First-principles data

Pd$_3$W [P4/mmm]; MACE-MPA-0 (machine-learned potential); cell volume: 61.85 Å³; number of formula units Z: 1; volume per atom: 15.46 Å³
V$_2$NbSiC$_4$ [P3m1]; HSE06; unit cell volume (Z = 1): 92.64 Å³; volume per atom: 11.58 Å³
Ga$_2$AlInAs$_2$P$_2$ [Pm]; PET-OMat-S (machine-learned potential); unit cell volume: 188.3 Å³; number of formula units Z: 1
GaIn$_5$N$_6$ [Pm]; PET-OMat-S (machine-learned potential); unit cell volume (Z = 1): 184.0 Å³
Ca5AuPb4 [P4/mmm]; r²SCAN; volume of the unit cell (10 atoms): 282.9 Å³
BiAgP$_2$Se$_6$ [R$\bar{3}$]; r²SCAN+rVV10; unit cell volume (hexagonal axes, 60 atoms): 1540 Å³
AgZr$_2$ [I4/mmm]; r²SCAN+rVV10; volume of the unit cell (6 atoms): 126.3 Å³
Ca2HfGeO6 [Fm-3m]; MACE-MPA-0 (machine-learned potential); unit cell volume: 486.4 Å³; number of formula units Z: 4
Pb$_2$TlIr$_2$ [P$\bar{3}$m1]; PBEsol; conventional cell volume: 106.9 Å³; number of formula units Z: 1
CuBa$_2$ [I4/mmm]; HSE06; unit cell volume (Z = 2): 250.5 Å³; volume per atom: 41.75 Å³
NiCs$_2$Sb$_2$ [Cmmm]; r²SCAN+rVV10; volume of the conventional unit cell: 360.6 Å³; number of formula units Z: 2
Sc2Rh4ZnGa [P4/mmm]; MACE-MPA-0 (machine-learned potential); unit-cell volume (Z = 1): 121.3 Å³
wurtzite BAs; CHGNet 0.3.0 (machine-learned potential); unit cell volume (4 atoms): 56.24 Å³; volume per atom: 14.06 Å³
AuNa$_5$Br$_2$Cl$_2$ [C2/m]; HSE06; unit-cell volume: 507.9 Å³; number of formula units Z: 2; volume per atom: 25.39 Å³
MgRhCu2 [I4/mmm]; LDA; cell volume: 102.7 Å³; number of formula units Z: 2
Pb$_3$ZnPt$_4$Ce$_2$ [P$\bar{4}$m2]; PBEsol; cell volume V (Z = 1): 216.4 Å³
Sn$_7$S$_5$Se$_2$ [R$\bar{3}$m]; r²SCAN; cell volume (hexagonal axes, 42 atoms): 1061 Å³
Ta$_4$BaS$_6$ [P4/mmm]; vdW-DF3-opt2; unit cell volume: 215.6 Å³; number of atoms in the cell: 11
AlB$_5$As$_6$ [Amm2]; PBE+D3(BJ); cell volume: 446.7 Å³; number of formula units Z: 2
Zn$_3$BeTe$_4$ [P$\bar{4}$3m]; BLYP+D3(BJ)-ATM; unit cell volume (Z = 1): 211.5 Å³
Pt$_3$Rh [Pmmm]; r²SCAN; unit cell volume: 59.61 Å³; number of atoms in the cell: 4; volume per atom: 14.90 Å³
scheelite VGdO$_4$; SevenNet-0 (machine-learned potential); unit-cell volume: 301.9 Å³; number of formula units Z: 4; volume per atom: 12.58 Å³
Au$_2$Ti [I4/mmm]; revPBE+D3; unit-cell volume: 97.26 Å³; number of atoms in the cell: 6
ordered Sr$_{0.125}$Ca$_{0.875}$SbS$_2$F [P1]; r²SCAN+rVV10; cell volume (40 atoms): 847.6 Å³; volume per atom: 21.19 Å³